formula & symmetry & method & convex hull distance ΔE_hull [meV/atom] & atomization energy per atom [eV per atom] & crystallographic density Dx [g/cm3] \\
\hline
C34H28CaN2O8P2 & C2 & r2SCAN+rVV10 & 202 & 5.28 & 1.52 \\